Simulation summary

crystal; space group; system; method; remark; result
α-SnO; P4/nmm; H_i-N_O associate; DFT-r2SCAN; -; binding energy of the complex for N_O^{-} + H_i^{+} -> (N_O–H_i)^{0} (positive = bound) 0.78 eV
amorphous Hf0.8Al0.2O1.16N0.5/GaN interface; -; -; r²SCAN with hybrid band edges; a learned potential made the glass; valence band offset (barrier for holes) 0.17 eV
Bi2WO6; Pca21; electrons; HSE06 + spin-orbit coupling; -; "S at carrier concentration 1e+18 cm⁻³ and T = 900 K -666 uV/K; S at carrier concentration 1e+19 cm⁻³ and T = 900 K -467 uV/K; S at carrier concentration 1e+20 cm⁻³ and T = 900 K -272 uV/K; S at carrier concentration 1e+21 cm⁻³ and T = 900 K -93 uV/K"
orthorhombic TbSb2; Cmce; -; r²SCAN+rVV10; -; "rigidity modulus 36.0 GPa; Young's modulus (Y) 91.5 GPa; Poisson's ratio σ 0.27; theoretical density 8.10 g/cm^3; bulk modulus (K) 65.7 GPa; universal anisotropy index A^U 0.70"
triclinic MgZr6N; P-1; -; DFT-r2SCAN; -; bulk modulus B0 84 GPa
CuSn(BO3)2; P-1; 119Sn Mössbauer spectrum; DFT-r2SCAN; -; "Sn isomer shift relative to CaSnO3 or SnO2 0.05 mm/s; ΔEQ(Sn) 0.80 mm/s; principal component of the electric field gradient at the tin site -9.63 ×10²¹ V/m²; EFG asymmetry parameter η at the Sn site 0.14"
LaYPtZn; Amm2; -; DFT-r2SCAN; metallic, and in good metals electrons carry most of the heat; "κel at 300 K from the Wiedemann–Franz relation 12 W/mK; K/G 3.65; longitudinal acoustic velocity 3.45 km/s; transverse acoustic velocity 1.55 km/s; average speed of sound 1.75 km/s; Debye temperature (ΘD) 179 K; lower limit of lattice thermal conductivity 0.43 W/mK"
monoclinic ordered SnSe0.25S0.75; Pm; -; r²SCAN+rVV10; -; "44 component of the elastic stiffness tensor in Voigt notation 24.4 GPa; 55 component of the elastic stiffness tensor in Voigt notation 23.8 GPa; 66 component of the elastic stiffness tensor in Voigt notation 37.1 GPa; 15 component of the elastic stiffness tensor in Voigt notation 0.7 GPa; 25 component of the elastic stiffness tensor in Voigt notation 0.3 GPa; 35 component of the elastic stiffness tensor in Voigt notation 0.6 GPa"